- Li2Ca2P6O18·8H2O (P-1, no. 2): r2SCAN meta-GGA hole mass (at 18° from the normal to the ac plane) 16 m_e
- NaLiFeCl4 (Imma, no. 74): r²SCAN+U hole mass (along c) 20 m_e, hole mass (along a) 46 m_e, hole mass (along b) 46 m_e
- Ra2NpS4 (Pbam): r²SCAN+rVV10 hole mass (along a) 3.0 m_e, hole mass (along c) 19 m_e, hole mass (along b) 21 m_e
- Hg3AsSe4I (P63mc, no. 186): r²SCAN+rVV10 hole mass (in the ab plane) 2.8 m_e, hole mass (along c) 0.69 m_e
- AuU(PO4)2 (C2/m): r²SCAN+U hole mass (along b) 15 m_e, hole mass (at 13° from [101]) 38 m_e
- ThB4O8 (C2/c, no. 15): r2SCAN meta-GGA hole mass (at 19° from a) 1.6 m_e, hole mass (at 19° from the normal to the ab plane) 4.6 m_e, hole mass (along b) 11 m_e
- LiTlPtF6 (P-31c, no. 163): r2SCAN meta-GGA hole mass (in the ab plane) 4.8 m_e, hole mass (along c) 1.5 m_e
- Tl3Ba2NpS6 (C2/m, no. 12): r²SCAN+rVV10 hole mass (at 5° from c) 1.3 m_e, hole mass (along b) 3.6 m_e, hole mass (at 5° from the normal to the bc plane) 9.4 m_e
- C11H16Cl2CuN4 (P-1, no. 2): r²SCAN+rVV10 hole mass (at 16° from [01−1]) 12 m_e, hole mass (at 12° from the normal to the bc plane) 48 m_e
- RbRhF6 (R-3): r2SCAN meta-GGA hole mass (along c) 20 m_e
- TlCdAsBr6 (P312, no. 149): r²SCAN+rVV10 hole mass (in the ab plane) 1.8 m_e, hole mass (along c) 1.5 m_e
- C9H10BrIO (P-1, no. 2): r²SCAN+rVV10 hole mass (at 20° from b) 2.7 m_e, hole mass (at 9° from a) 6.0 m_e, hole mass (at 6° from the normal to the ab plane) 31 m_e